Computed values

PaTcH<sub>5</sub> (Immm)
functional: r2SCAN
main component V<sub>zz</sub> of the EFG tensor at Tc: 19.4 ×10²¹ V/m²
Tc-site field-gradient asymmetry parameter: 0.19
magnitude of e²qQ/h at the Tc site: 60.4 MHz
highest-frequency Tc NQR line: 10.0 MHz

CeIn2WO8 (Cmmm)
functional: r2SCAN
main component V<sub>zz</sub> of the EFG tensor at Ce: 27.9 ×10²¹ V/m²
Ce-site field-gradient asymmetry parameter: 0.31
main component V<sub>zz</sub> of the EFG tensor at In: -5.57 ×10²¹ V/m²
In-site field-gradient asymmetry parameter: 0.04
magnitude of e²qQ/h at the In site: 104 MHz
highest-frequency In NQR line: 17.3 MHz

Fe<sub>3</sub>Sb(PO<sub>4</sub>)<sub>4</sub> (Pm)
functional: r2SCAN+U
main component V<sub>zz</sub> of the EFG tensor at Sb: 4.91 ×10²¹ V/m²
Sb-site field-gradient asymmetry parameter: 0.19
magnitude of e²qQ/h at the Sb site: 64.4 MHz
highest-frequency Sb NQR line: 19.2 MHz

BaAgSn (P6<sub>3</sub>/mmc)
functional: r2SCAN
main component V<sub>zz</sub> of the EFG tensor at Ba: -4.58 ×10²¹ V/m²
Ba-site field-gradient asymmetry parameter: 0.00
magnitude of e²qQ/h at the Ba site: 26.1 MHz
highest-frequency Ba NQR line: 13.1 MHz
main component V<sub>zz</sub> of the EFG tensor at Ag: 10.7 ×10²¹ V/m²
Ag-site field-gradient asymmetry parameter: 0.00

CsTlHgS2 (P2/c)
functional: r2SCAN+rVV10
main component V<sub>zz</sub> of the EFG tensor at Cs: 4.51 ×10²¹ V/m²
Cs-site field-gradient asymmetry parameter: 0.70
magnitude of e²qQ/h at the Cs site: 0.374 MHz
highest-frequency Cs NQR line: 0.076 MHz
main component V<sub>zz</sub> of the EFG tensor at Tl: 30.7 ×10²¹ V/m²
Tl-site field-gradient asymmetry parameter: 0.44

ScCu<sub>5</sub>Ga<sub>7</sub> (Imm2)
functional: r2SCAN
main component V<sub>zz</sub> of the EFG tensor at Sc: -0.45 ×10²¹ V/m²
Sc-site field-gradient asymmetry parameter: 0.15
magnitude of e²qQ/h at the Sc site: 2.40 MHz
highest-frequency Sc NQR line: 0.513 MHz

Y<sub>2</sub>PdAu<sub>3</sub>Al<sub>4</sub> (P-4m2)
functional: r2SCAN
main component V<sub>zz</sub> of the EFG tensor at Y: 3.22 ×10²¹ V/m²
Y-site field-gradient asymmetry parameter: 0.19

Y<sub>3</sub>In<sub>2</sub>Ga<sub>3</sub>O<sub>12</sub> garnet
functional: r2SCAN
main component V<sub>zz</sub> of the EFG tensor at Ga: -4.88 ×10²¹ V/m²
Ga-site field-gradient asymmetry parameter: 0.00
magnitude of e²qQ/h at the Ga site: 20.2 MHz
highest-frequency Ga NQR line: 10.1 MHz
main component V<sub>zz</sub> of the EFG tensor at O: 5.61 ×10²¹ V/m²
O-site field-gradient asymmetry parameter: 0.55

Y<sub>6</sub>Ir<sub>5</sub>Zn (Immm)
functional: r2SCAN
main component V<sub>zz</sub> of the EFG tensor at Zn: -1.52 ×10²¹ V/m²
Zn-site field-gradient asymmetry parameter: 0.11
magnitude of e²qQ/h at the Zn site: 4.48 MHz
highest-frequency Zn NQR line: 1.34 MHz

CuAuSe<sub>2</sub>S<sub>2</sub> (P2<sub>1</sub>/m)
functional: r2SCAN
main component V<sub>zz</sub> of the EFG tensor at Cu: -2.76 ×10²¹ V/m²
Cu-site field-gradient asymmetry parameter: 0.39
magnitude of e²qQ/h at the Cu site: 14.7 MHz
highest-frequency Cu NQR line: 7.54 MHz
main component V<sub>zz</sub> of the EFG tensor at Se: 45.6 ×10²¹ V/m²
Se-site field-gradient asymmetry parameter: 0.82

La<sub>2</sub>Pd<sub>5</sub>Zn (I4mm)
functional: r2SCAN
main component V<sub>zz</sub> of the EFG tensor at La: 6.84 ×10²¹ V/m²
La-site field-gradient asymmetry parameter: 0.64
magnitude of e²qQ/h at the La site: 34.1 MHz
highest-frequency La NQR line: 6.99 MHz
main component V<sub>zz</sub> of the EFG tensor at Zn: 6.89 ×10²¹ V/m²
Zn-site field-gradient asymmetry parameter: 0.00

PtAs<sub>2</sub> (Pa-3)
functional: r2SCAN
main component V<sub>zz</sub> of the EFG tensor at As: 6.83 ×10²¹ V/m²
As-site field-gradient asymmetry parameter: 0.00
magnitude of e²qQ/h at the As site: 51.4 MHz
highest-frequency As NQR line: 25.7 MHz

Li<sub>4</sub>BiNiO<sub>6</sub> (C2)
functional: r2SCAN+U
main component V<sub>zz</sub> of the EFG tensor at Bi: -14.5 ×10²¹ V/m²
Bi-site field-gradient asymmetry parameter: 0.47
magnitude of e²qQ/h at the Bi site: 148 MHz
highest-frequency Bi NQR line: 24.3 MHz
main component V<sub>zz</sub> of the EFG tensor at Ni: 8.07 ×10²¹ V/m²
Ni-site field-gradient asymmetry parameter: 0.06

NaPdInF6 (P-31c)
functional: r2SCAN
main component V<sub>zz</sub> of the EFG tensor at Na: 0.32 ×10²¹ V/m²
Na-site field-gradient asymmetry parameter: 0.00
magnitude of e²qQ/h at the Na site: 0.802 MHz
highest-frequency Na NQR line: 0.401 MHz
main component V<sub>zz</sub> of the EFG tensor at In: 5.57 ×10²¹ V/m²
In-site field-gradient asymmetry parameter: 0.00

TiTaVO<sub>6</sub> (P4<sub>2</sub>nm)
functional: r2SCAN+U
main component V<sub>zz</sub> of the EFG tensor at Ti: 1.41 ×10²¹ V/m²
Ti-site field-gradient asymmetry parameter: 0.35
magnitude of e²qQ/h at the Ti site: 8.42 MHz
highest-frequency Ti NQR line: 1.78 MHz
main component V<sub>zz</sub> of the EFG tensor at Ta: -11.2 ×10²¹ V/m²
Ta-site field-gradient asymmetry parameter: 0.92

Hf4GaC2P (P-6m2)
functional: r2SCAN
main component V<sub>zz</sub> of the EFG tensor at Ga: -16.5 ×10²¹ V/m²
Ga-site field-gradient asymmetry parameter: 0.00
magnitude of e²qQ/h at the Ga site: 68.3 MHz
highest-frequency Ga NQR line: 34.1 MHz
main component V<sub>zz</sub> of the EFG tensor at C: 0.23 ×10²¹ V/m²
C-site field-gradient asymmetry parameter: 0.00

Cs2Li2VTe4 (C222)
functional: r2SCAN+rVV10
main component V<sub>zz</sub> of the EFG tensor at Cs: -4.03 ×10²¹ V/m²
Cs-site field-gradient asymmetry parameter: 0.75
magnitude of e²qQ/h at the Cs site: 0.335 MHz
highest-frequency Cs NQR line: 0.067 MHz
main component V<sub>zz</sub> of the EFG tensor at V: 5.74 ×10²¹ V/m²
V-site field-gradient asymmetry parameter: 0.11

Rh4Sb (I4/m)
functional: r2SCAN
main component V<sub>zz</sub> of the EFG tensor at Rh: -3.46 ×10²¹ V/m²
Rh-site field-gradient asymmetry parameter: 0.15
main component V<sub>zz</sub> of the EFG tensor at Sb: 5.03 ×10²¹ V/m²
Sb-site field-gradient asymmetry parameter: 0.00
magnitude of e²qQ/h at the Sb site: 66.1 MHz
highest-frequency Sb NQR line: 19.8 MHz

Sr2NiPd4Ge3 (P-4m2)
functional: r2SCAN
main component V<sub>zz</sub> of the EFG tensor at Sr: -0.41 ×10²¹ V/m²
Sr-site field-gradient asymmetry parameter: 0.67
magnitude of e²qQ/h at the Sr site: 3.02 MHz
highest-frequency Sr NQR line: 0.484 MHz
main component V<sub>zz</sub> of the EFG tensor at Ni: 1.46 ×10²¹ V/m²
Ni-site field-gradient asymmetry parameter: 0.75

URb₂Cl₅F (Cm, #8)
functional: r2SCAN+U
main component V<sub>zz</sub> of the EFG tensor at F: 1.48 ×10²¹ V/m²
F-site field-gradient asymmetry parameter: 0.13

Sc<sub>2</sub>Ni<sub>2</sub>Pt (P4/mbm)
functional: r2SCAN
main component V<sub>zz</sub> of the EFG tensor at Sc: -1.99 ×10²¹ V/m²
Sc-site field-gradient asymmetry parameter: 0.69
magnitude of e²qQ/h at the Sc site: 10.6 MHz
highest-frequency Sc NQR line: 2.16 MHz
main component V<sub>zz</sub> of the EFG tensor at Ni: 6.51 ×10²¹ V/m²
Ni-site field-gradient asymmetry parameter: 0.46

Zr6Rh5Pd (Immm)
functional: r2SCAN
main component V<sub>zz</sub> of the EFG tensor at Pd: 1.31 ×10²¹ V/m²
Pd-site field-gradient asymmetry parameter: 0.27
magnitude of e²qQ/h at the Pd site: 20.9 MHz
highest-frequency Pd NQR line: 6.19 MHz

SrAgTe<sub>2</sub> (I4/mmm)
functional: r2SCAN+rVV10
main component V<sub>zz</sub> of the EFG tensor at Ag: -0.33 ×10²¹ V/m²
Ag-site field-gradient asymmetry parameter: 0.01
main component V<sub>zz</sub> of the EFG tensor at Sr: 0.41 ×10²¹ V/m²
Sr-site field-gradient asymmetry parameter: 0.04
magnitude of e²qQ/h at the Sr site: 3.05 MHz
highest-frequency Sr NQR line: 0.508 MHz

Sr2BiInS5 (Cmc21)
functional: r2SCAN+rVV10
main component V<sub>zz</sub> of the EFG tensor at Bi: -16.9 ×10²¹ V/m²
Bi-site field-gradient asymmetry parameter: 0.19
magnitude of e²qQ/h at the Bi site: 172 MHz
highest-frequency Bi NQR line: 28.7 MHz
main component V<sub>zz</sub> of the EFG tensor at In: 10.3 ×10²¹ V/m²
In-site field-gradient asymmetry parameter: 0.75

AgNiCo<sub>4</sub>S<sub>8</sub> (F-43m)
functional: r2SCAN
main component V<sub>zz</sub> of the EFG tensor at Co: -1.56 ×10²¹ V/m²
Co-site field-gradient asymmetry parameter: 0.01
magnitude of e²qQ/h at the Co site: 15.9 MHz
highest-frequency Co NQR line: 3.40 MHz

CaYCuS<sub>3</sub> (P2<sub>1</sub>/m)
functional: r2SCAN
main component V<sub>zz</sub> of the EFG tensor at Ca: 0.92 ×10²¹ V/m²
Ca-site field-gradient asymmetry parameter: 0.92
magnitude of e²qQ/h at the Ca site: 0.908 MHz
highest-frequency Ca NQR line: 0.177 MHz
main component V<sub>zz</sub> of the EFG tensor at Y: -1.30 ×10²¹ V/m²
Y-site field-gradient asymmetry parameter: 0.33

Fr<sub>2</sub>AgAmI<sub>6</sub> (Fm-3m)
functional: r2SCAN+rVV10
main component V<sub>zz</sub> of the EFG tensor at Fr: 0.00 ×10²¹ V/m²
main component V<sub>zz</sub> of the EFG tensor at Ag: 0.00 ×10²¹ V/m²
main component V<sub>zz</sub> of the EFG tensor at Am: 0.00 ×10²¹ V/m²
main component V<sub>zz</sub> of the EFG tensor at I: 22.8 ×10²¹ V/m²
I-site field-gradient asymmetry parameter: 0.00
magnitude of e²qQ/h at the I site: 379 MHz

NiZnSn (P4/nmm)
functional: r2SCAN
main component V<sub>zz</sub> of the EFG tensor at Ni: 0.62 ×10²¹ V/m²
Ni-site field-gradient asymmetry parameter: 0.02
magnitude of e²qQ/h at the Ni site: 2.44 MHz
highest-frequency Ni NQR line: 1.22 MHz
main component V<sub>zz</sub> of the EFG tensor at Zn: -1.32 ×10²¹ V/m²
Zn-site field-gradient asymmetry parameter: 0.02

Hf<sub>2</sub>RhIrGe<sub>2</sub> (Pmc2<sub>1</sub>)
functional: r2SCAN
main component V<sub>zz</sub> of the EFG tensor at Rh: -3.38 ×10²¹ V/m²
Rh-site field-gradient asymmetry parameter: 0.62

Fe<sub>6</sub>AlGe (P4/mmm)
functional: r2SCAN
main component V<sub>zz</sub> of the EFG tensor at Al: 0.12 ×10²¹ V/m²
Al-site field-gradient asymmetry parameter: 0.00
magnitude of e²qQ/h at the Al site: 0.408 MHz
highest-frequency Al NQR line: 0.122 MHz
main component V<sub>zz</sub> of the EFG tensor at Ge: 0.63 ×10²¹ V/m²
Ge-site field-gradient asymmetry parameter: 0.00

SrAgF<sub>6</sub> (P-1)
functional: r2SCAN
main component V<sub>zz</sub> of the EFG tensor at Ag: -17.1 ×10²¹ V/m²
Ag-site field-gradient asymmetry parameter: 0.12
main component V<sub>zz</sub> of the EFG tensor at Sr: -4.74 ×10²¹ V/m²
Sr-site field-gradient asymmetry parameter: 0.44
magnitude of e²qQ/h at the Sr site: 35.0 MHz
highest-frequency Sr NQR line: 5.74 MHz

CdSeO3 (Pnma)
functional: r2SCAN
main component V<sub>zz</sub> of the EFG tensor at Cd: -4.16 ×10²¹ V/m²
Cd-site field-gradient asymmetry parameter: 0.50
main component V<sub>zz</sub> of the EFG tensor at Se: -35.9 ×10²¹ V/m²
Se-site field-gradient asymmetry parameter: 0.08